DFT results

Within r2SCAN+rVV10, Tl$_{3}$PaSe$_{4}$ [Cmmm, #65] is found to have a formation energy from the elements of -0.9 eV per atom.
Within r2SCAN, MoCr$_{2}$Ge [P4$_{2}$/mmc, #131] is found to have a Re ε$_{r}$ at 633 nm wavelength of 4.1 and an imaginary part of the dielectric constant at a wavelength of 633 nm of 25.